Computed values

Compound  Space group  Functional  Result
MgCaZnO3  #156  MACE-MPA-0 (machine-learned potential)  conventional cell volume (6 atoms) 85.48 Å³
Hf3Sb2  #166  OFR2  unit-cell volume (hexagonal axes) 704.3 Å³; number of atoms in the cell 30
RbWO3  #221  r2SCAN+D3(BJ)  volume of the conventional unit cell 62.08 Å³; number of formula units Z 1
ZrIBr  #148  r2SCAN+rVV10  unit-cell volume (hexagonal axes) 1698 Å³; number of formula units Z 18
TiMoN  #22  PBEsol  unit cell volume (24 atoms) 280.7 Å³
Mg3Ge6Sb8  #212  r2SCAN+rVV10  volume of the unit cell (Z = 4) 2016 Å³
CsLi3O2  #164  r²SCAN  volume of the conventional unit cell 73.74 Å³; number of atoms in the cell 6
SrGaP  #129  MS-B86bl  unit cell volume 168.6 Å³; number of formula units Z 2; volume per atom 28.10 Å³
Ga4TiO8  C2/m  r²SCAN  unit cell volume 290.2 Å³; number of atoms in the cell 26; volume per atom 11.16 Å³
Cu2GeMoO6  #11  r²SCAN  unit cell volume (Z = 2) 284.8 Å³
YScSi  #139  PET-OMat-S (machine-learned potential)  volume of the unit cell 273.8 Å³; number of formula units Z 4
In6AlGaP2Sb6  #44  r²SCAN  conventional cell volume 997.0 Å³; number of formula units Z 2